{"formula": "CdMg2S2Se4Zn3", "sg": "P1", "case": "(100) in-plane biaxial strain of -1.5%", "xc": "PET-OMat-S (machine-learned potential)", "lowest Γ-point phonon frequency excluding acoustic modes (imaginary reported as negative) [cm^-1]": 50.13}